DFT results

Compound & Space group & System & Functional & Remark & Result \\
\hline
Ge5 Sc2 & Pmmn & - & DFT (r2SCAN) & metallic, and in good metals electrons carry most of the heat & ratio of bulk to shear moduli (K/G) 1.44; compressional wave velocity 5.32 km/s; S-wave velocity V$_{S}$ 3.20 km/s; average speed of sound 3.54 km/s; Debye temperature T$_{D}$ 399 K; minimum lattice thermal conductivity 0.94 W m-1 K-1 \\
Cr3N2 & R-3c & (11-26) surface & DFT (r2SCAN) & - & surface energy 1.64 J/m^2 \\
magnesium silver antimonide (MgAgSb) & I$\bar{4}$c2 & Al at the Mg position, under the most favorable growth conditions for the defect & r2SCAN with HSE06 band edges & further charges may be stable & defect formation energy ΔH$_{D}$,q (q = +1, E$_{F}$ = E$_{V}$) 0.81 eV; defect formation energy ΔH$_{D}$,q (q = 0, E$_{F}$ = E$_{V}$) 1.10 eV \\
BaSbO(BO3) & Pnma & electrons & HSE06 + spin-orbit coupling & - & maximum power factor divided by relaxation time at room temperature 14 ×10¹⁰ W/(m K² s); maximum power factor divided by relaxation time at 600 K 33 ×10¹⁰ W/(m K² s); maximum power factor divided by relaxation time at 900 K 46 ×10¹⁰ W/(m K² s) \\
Ba2LaBiO6 & C2/m & Zr on La's site, in the growth that favours it most & r2SCAN with HSE06 band edges & - & defect formation energy ΔH$_{D}$,q (q = +2, E$_{F}$ = E$_{V}$) -1.65 eV; defect formation energy ΔH$_{D}$,q (q = +1, E$_{F}$ = E$_{V}$) -1.69 eV \\
Ni$_{2}$Si(101) [Pnma]/MgB$_{4}$(100) [Pnma] interface & - & - & r2SCAN+rVV10 & this method failed a lab check: work of separation & work of separation (WoS) 2.39 J/m^2 \\
Cl1 Cs1 F6 & R$\bar{3}$ & - & DFT (LDA) & - & calculated bandgap energy 3.44 eV \\
Nb1 O4 Sn1 & P2$_{1}$3 & - & DFT (r2SCAN) & - & average DOS within approximately ±0.4 eV of the Fermi level 0.199 states/eV per atom \\
Ca1 Fe1 Mg30 O32 & P4/mmm & - & r2SCAN+U & - & magnetic polarization J 0.077 T \\
Al2 Ir1 Y1 & Cmcm & - & DFT (r2SCAN) & - & Im ε$_{inter}$ at ħω = 3 eV 15; Im ε$_{inter}$ at ħω = 5 eV 7.8 \\
Co5 Ga1 S8 & F$\bar{4}$3m & - & DFT (r2SCAN) & - & formation enthalpy -0.57 eV/atom \\
zinc blende aluminium arsenide & - & As self-interstitial & r2SCAN with HSE06 band edges & further charges may be stable & (3+/1+) level relative to the valence band maximum 0.17 eV; (3+/1+) level's depth below the conduction band minimum 1.92 eV; (0/1-) level relative to the valence band maximum 1.15 eV; (0/1-) level's depth below the conduction band minimum 0.95 eV \\
cadmium tetrabromoaluminate (CdAl$_{2}$Br$_{8}$) & C2/m & - & r2SCAN+rVV10 & - & energy above hull (E$_{hull}$) 7 meV/atom; cohesive energy (E$_{coh}$) 3.07 eV/atom; calculated density 3.87 g/cm^3 \\
LiCrSnCl6 & P-31c & - & r2SCAN+U & - & modulus of the chromium nuclear quadrupole coupling e²Qq/h 0.032 MHz; highest pure quadrupole resonance frequency of chromium 0.018 MHz; V$_{zz}$(Sn) -1.39 ×10²¹ V/m²; EFG asymmetry (Sn) 0.00; V$_{zz}$(Cl) 12.7 ×10²¹ V/m²; EFG asymmetry (Cl) 0.61 \\
Ca1 N6 Re2 Sr3 & P$\bar{3}$m1 & - & DFT (r2SCAN) & - & atomic volume 18.9 Å³ per atom \\
huntite-type YSc$_{3}$(BO$_{3}$)$_{4}$ & - & hole-type charge carriers & HSE06 + spin-orbit coupling & - & S (300 K, doping 1e+18 cm⁻³) 670 uV/K; S (300 K, doping 1e+19 cm⁻³) 472 uV/K; S (300 K, doping 1e+20 cm⁻³) 281 uV/K; S (300 K, doping 1e+21 cm⁻³) 124 uV/K \\
Ga2 S4 Te1 & I4/m & S(2p) photoemission peak, reference: 2H-TaS2, in space group 194 & DFT (r2SCAN) & - & VBM-referenced binding energy (BE) 161.32 eV; core-level ΔE$_{b}$ 0.51 eV; core-level shift excluding final-state screening 0.14 eV; core-level shift due to final-state effects 0.37 eV \\
Ga2 Ge1 N4 Zn1 & Pmn2$_{1}$ & - & r2SCAN+rVV10 & - & bulk modulus K 196 GPa \\
Ca3 N4 U1 & P2/c & - & DFT (r2SCAN) & - & energy above hull (E$_{hull}$) 0.0 meV/atom; cohesive energy (E$_{coh}$) 5.37 eV/atom; calculated density 5.80 g/cm^3; formation energy per atom including spin-orbit coupling -1.538 eV/atom \\
Cd1 Hg6 Te7 & R3m & - & DFT (r2SCAN) & - & calculated density 7.385 g/cm^3; mean nearest-neighbor separation 2.844 Å; length of lattice vector a 4.650 Å; lattice constant c 79.58 Å; mean bond length between the Cd site and its 4 nearest neighbours 2.841 Å \\
chalcopyrite silver thioaluminate & I$\bar{4}$2d & - & DFT (r2SCAN) & - & powder d$_{eff}$ 2.96 pm/V; largest nonlinear optical coefficient d with fundamental and second harmonic polarised in the same direction 4.04 pm/V; Miller's ratio 0.038 pm/V \\
LaIr4Ge2 & P42/mnm & - & DFT (r2SCAN) & - & abs. cross section per particle volume (small sphere in water, 400–700 nm) 11 μm²/μm³; abs. cross section per particle volume (small sphere in water, 700–1350 nm) 3.2 μm²/μm³ \\
Cu3 O6 Sc1 & Cmmm & 300 K & DFT (r2SCAN) & - & 3rd-order/2nd-order force ratio in percent for thermal displacements with classical statistics 16; percentage of the inverse lifetime of heat-carrying phonons due to four-phonon collisions 11; tunnelling contribution as a percentage of thermal conductivity 4 \\
amorphous B0.6Ge0.4O1.7 on GaN & - & - & r2SCAN with hybrid band edges & a learned potential made the glass; this method failed a lab check: barrier for electrons & conduction band lineup (insulator measured from the semiconductor) 2.789 eV \\